First-principles data

| crystal | symmetry | case | method | result |
|---|---|---|---|---|
| TaTiSi2 | Pmn2_1, #31 | - | PET-MAD-S 1.6 (machine-learned potential) | lowest ω_opt(Γ) (< 0 if imaginary) 116.4 1/cm |
| BaSiF6 | R-3m, #166 | - | r2SCAN meta-GGA | lowest ω_opt(Γ) (< 0 if imaginary) -25.93 1/cm; average electronic part of the relative permittivity 2.163; static refractive index n(0) averaged over directions 1.471; ne − no 0.025 |
| MgCd3S3Se | P3m1 | at 3 GPa | r2SCAN meta-GGA | lowest ω_opt(Γ) (< 0 if imaginary) 29.14 1/cm |
| SO2 | P2_12_12_1, #19 | at 2 GPa | PET-OMat-S+D3(BJ) (machine-learned potential) | lowest ω_opt(Γ) (< 0 if imaginary) 63.97 1/cm |
| Fe2Pd4CuPt | Cmmm | at 16 GPa | r2SCAN meta-GGA | lowest ω_opt(Γ) (< 0 if imaginary) 55.39 1/cm |
| TiCoPtCu | F-43m, #216 | - | MACE-MPA-0 (machine-learned potential) | lowest ω_opt(Γ) (< 0 if imaginary) 152.0 1/cm |
| B2 RhAl | - | +2% uniaxial strain along [110], other dimensions held | PET-OMat-S (machine-learned potential) | lowest ω_opt(Γ) (< 0 if imaginary) 245.3 1/cm |
| Mg2GeO4 | Imma, #74 | -1% uniaxial strain along [001] | GGA-PBEsol | lowest ω_opt(Γ) (< 0 if imaginary) 152.2 1/cm |
| TiAl3-type VPt3 | - | -0.75% uniaxial strain along [110] | HSE06 hybrid DFT | lowest ω_opt(Γ) (< 0 if imaginary) 89.10 1/cm |
| Nb3W2Mo4 | P-3m1, #164 | - | GGA-PBEsol | lowest ω_opt(Γ) (< 0 if imaginary) 117.8 1/cm; ab-plane electron-phonon resistivity at 300 K 4.832 μΩ-cm; c-axis resistivity due to electron-phonon scattering at 300 K 5.788 μΩ-cm; electron-phonon coupling strength λ 0.237; electron mean free path λ (300 K) 17.51 nm |
| PbMg2S2Se | Cmc2_1, #36 | - | HSE06 hybrid DFT | lowest ω_opt(Γ) (< 0 if imaginary) 47.96 1/cm |
| Ti2SnSe6 | P-3m1, #164 | - | rVV10 | lowest ω_opt(Γ) (< 0 if imaginary) 19.44 1/cm |